Computed values

Q: What does r²SCAN give for Ba3Ag2In9 (Immm)?
A: The EFG tensor eigenvalue Vzz for Ag is -1.56 ×10²¹ V/m² and the asymmetry parameter η of the Ag EFG tensor is 0.32.

Q: What does r²SCAN give for Li5Pt2Si (P-4m2)?
A: The EFG tensor eigenvalue Vzz for Si is 0.58 ×10²¹ V/m² and the asymmetry parameter η of the Si EFG tensor is 0.00.

Task: estimate the r²SCAN result for LaCu3S3 (P-31m).
Answer: EFG tensor eigenvalue Vzz for La -3.72 ×10²¹ V/m², asymmetry parameter η of the La EFG tensor 0.00, absolute value of the nuclear quadrupole coupling constant of lanthanum 18.6 MHz, highest ν_NQR(La) 3.98 MHz, EFG tensor eigenvalue Vzz for Cu 1.92 ×10²¹ V/m² and asymmetry parameter η of the Cu EFG tensor 0.04

Q: What does r²SCAN give for BaCaMg2Rh (P4/mmm)?
A: The EFG tensor eigenvalue Vzz for Rh is 8.73 ×10²¹ V/m².

Q: What does r2SCAN+rVV10 give for La6BiSb3Te2 (C2/m)?
A: The EFG tensor eigenvalue Vzz for Bi is 3.51 ×10²¹ V/m², the asymmetry parameter η of the Bi EFG tensor is 0.41, the absolute value of the nuclear quadrupole coupling constant of bismuth is 35.8 MHz, the highest ν_NQR(Bi) is 5.89 MHz, the EFG tensor eigenvalue Vzz for Te is 1.12 ×10²¹ V/m² and the asymmetry parameter η of the Te EFG tensor is 0.78.

Q: What does r²SCAN give for MgZr7 (Fm-3m)?
A: The EFG tensor eigenvalue Vzz for Mg is 0.00 ×10²¹ V/m².

Task: estimate the r²SCAN result for TiMo3As4 (Pm).
Answer: EFG tensor eigenvalue Vzz for Ti -1.40 ×10²¹ V/m², asymmetry parameter η of the Ti EFG tensor 0.95, absolute value of the nuclear quadrupole coupling constant of titanium 8.36 MHz and highest ν_NQR(Ti) 1.62 MHz

Q: What does r²SCAN give for ordered Ba0.5Sr0.5Pd5 (Pmmm)?
A: The EFG tensor eigenvalue Vzz for Ba is 6.64 ×10²¹ V/m², the asymmetry parameter η of the Ba EFG tensor is 0.02, the absolute value of the nuclear quadrupole coupling constant of barium is 37.9 MHz, the highest ν_NQR(Ba) is 19.0 MHz, the EFG tensor eigenvalue Vzz for Sr is 5.20 ×10²¹ V/m² and the asymmetry parameter η of the Sr EFG tensor is 0.02.

Task: estimate the r²SCAN result for LaScMoO6 (P312).
Answer: EFG tensor eigenvalue Vzz for La -3.73 ×10²¹ V/m², asymmetry parameter η of the La EFG tensor 0.00, absolute value of the nuclear quadrupole coupling constant of lanthanum 18.6 MHz, highest ν_NQR(La) 3.98 MHz, EFG tensor eigenvalue Vzz for Sc 1.08 ×10²¹ V/m² and asymmetry parameter η of the Sc EFG tensor 0.00

Q: What does r²SCAN give for YMg2 (Pnma)?
A: The EFG tensor eigenvalue Vzz for Y is -2.43 ×10²¹ V/m² and the asymmetry parameter η of the Y EFG tensor is 0.74.

Q: What does r²SCAN give for FeNi5Pd6 (P2/m)?
A: The EFG tensor eigenvalue Vzz for Fe is -1.16 ×10²¹ V/m² and the asymmetry parameter η of the Fe EFG tensor is 0.59.

Task: estimate the r²SCAN result for Hf4FeNiP2 (Pm).
Answer: EFG tensor eigenvalue Vzz for Fe 5.05 ×10²¹ V/m², asymmetry parameter η of the Fe EFG tensor 0.70, EFG tensor eigenvalue Vzz for Ni -3.10 ×10²¹ V/m², asymmetry parameter η of the Ni EFG tensor 0.87, absolute value of the nuclear quadrupole coupling constant of nickel 12.1 MHz and highest ν_NQR(Ni) 6.79 MHz

Task: estimate the r²SCAN result for CaPdAu6 (P4/mmm).
Answer: EFG tensor eigenvalue Vzz for Ca -0.89 ×10²¹ V/m², asymmetry parameter η of the Ca EFG tensor 0.00, absolute value of the nuclear quadrupole coupling constant of calcium 0.876 MHz, highest ν_NQR(Ca) 0.188 MHz and asymmetry parameter η of the Pd EFG tensor 0.00

Task: estimate the r²SCAN result for Mg5Ga (Amm2).
Answer: EFG tensor eigenvalue Vzz for Ga 3.57 ×10²¹ V/m², asymmetry parameter η of the Ga EFG tensor 0.32, absolute value of the nuclear quadrupole coupling constant of gallium 14.7 MHz and highest ν_NQR(Ga) 7.50 MHz

Q: What does r²SCAN give for Rb2In2B2P4O16(OH)2 (P-1)?
A: The EFG tensor eigenvalue Vzz for B is 0.28 ×10²¹ V/m², the asymmetry parameter η of the B EFG tensor is 0.30, the absolute value of the nuclear quadrupole coupling constant of boron is 0.271 MHz and the highest ν_NQR(B) is 0.138 MHz.

Q: What does r²SCAN give for Hf2MnZn (P4/mmm)?
A: The EFG tensor eigenvalue Vzz for Hf is 10.8 ×10²¹ V/m², the asymmetry parameter η of the Hf EFG tensor is 0.54, the absolute value of the nuclear quadrupole coupling constant of hafnium is 878 MHz, the highest ν_NQR(Hf) is 182 MHz, the EFG tensor eigenvalue Vzz for Mn is 2.57 ×10²¹ V/m² and the asymmetry parameter η of the Mn EFG tensor is 0.00.